First-principles data

Au₄Cu₃Pt (Pmmm, No. 47) was studied in DFT-HSE06, where its unit cell volume (Z = 1) equals 122.2 Å³. Within Stillinger-Weber (force field), Hg5SSe3Te (Imm2) is found to have a volume of the conventional unit cell of 570.4 Å³, a number of formula units Z of 2 and a volume per atom of 28.52 Å³. NbS₆SiSn₂ (C2, No. 5) was studied in r2SCAN+rVV10, where its volume of the conventional unit cell equals 1828 Å³ and its number of atoms in the cell equals 80. Cd₄Co₂Ir₉Ta₃ (Cmmm, No. 65) was studied in DFT-r2SCAN, where its volume of the unit cell equals 558.0 Å³, its number of atoms in the cell equals 36 and its volume per atom equals 15.50 Å³. HgZn5STe3Se2 (Pm) was studied in PET-OMat-S (machine-learned potential), where its volume of the conventional unit cell (Z = 1) equals 323.9 Å³ and its volume per atom equals 26.99 Å³. Li3Zn (Fm-3m) was studied in MACE-MPA-0 (machine-learned potential), where its unit cell volume equals 266.7 Å³, its number of formula units Z equals 4 and its volume per atom equals 16.67 Å³. Within r2SCAN+D4, ZrB (R-3m) is found to have a conventional cell volume (hexagonal axes) of 166.0 Å³ and a number of atoms in the cell of 12. Within MS-B86bl, AsTaY (I4/mmm, No. 139) is found to have a unit-cell volume (12 atoms) of 244.0 Å³. RuAl2 (I4/mmm) was studied in DFT (LDA), where its conventional cell volume equals 80.59 Å³ and its number of atoms in the cell equals 6. Within DFT-r2SCAN, GdCo3Ga2 (P6/mmm) is found to have a cell volume (18 atoms) of 269.1 Å³. O₂P₂Se (I4/mmm, No. 139) was studied in MACE-MPA-0 (machine-learned potential), where its unit-cell volume equals 141.2 Å³ and its number of atoms in the cell equals 10. Within DFT-r2SCAN, Cd₂Se₃Te₂Zn₃ (R3m, No. 160) is found to have a cell volume (hexagonal axes) of 824.4 Å³ and a number of formula units Z of 3. Within r2SCAN+SOC, ScNb2Mo (Immm) is found to have a unit cell volume of 147.6 Å³ and a number of atoms in the cell of 8. CoSbTi₂ (P2₁/m, No. 11) was studied in DFT-PBEsol, where its volume of the conventional unit cell (Z = 2) equals 132.1 Å³. Hf₂NiO₆Sr (I4/mmm, No. 139) was studied in r2SCAN+U, where its volume of the conventional unit cell (40 atoms) equals 552.0 Å³. Within DFT-HSE06, Hg₄La₃Pd₄ (Immm, No. 71) is found to have a cell volume (Z = 2) of 514.5 Å³. Cu3Au-type Ir₃Ta was studied in DFT (LDA), where its conventional cell volume equals 57.36 Å³ and its number of atoms in the cell equals 4. InLu₃Ru₂ (P4/mmm, No. 123) was studied in r2SCAN+SOC, where its volume of the conventional unit cell (6 atoms) equals 122.1 Å³. Within DFT-r2SCAN, AgAlCa (P6̄m2, No. 187) is found to have a unit cell volume of 68.73 Å³ and a number of formula units Z of 1. Within DFT-r2SCAN, InTi₂V (P4/mmm, No. 123) is found to have a unit-cell volume (Z = 1) of 69.68 Å³. ordered TlGaS₁.₅Te₀.₅ (P3m1, No. 156) was studied in rVV10, where its unit cell volume (8 atoms) equals 224.8 Å³. Within DFT-r2SCAN, Pb₃STe₄Zn₂ (R3m, No. 160) is found to have a unit-cell volume (hexagonal axes) of 934.8 Å³ and a number of atoms in the cell of 30. Within DFT-PBE, ZrCrRh6C (F-43m) is found to have a unit cell volume of 500.0 Å³, a number of formula units Z of 4 and a volume per atom of 13.89 Å³. InKNbTe₄Tl (I222, No. 23) was studied in PET-OMat-S (machine-learned potential), where its cell volume V equals 606.3 Å³ and its number of formula units Z equals 2.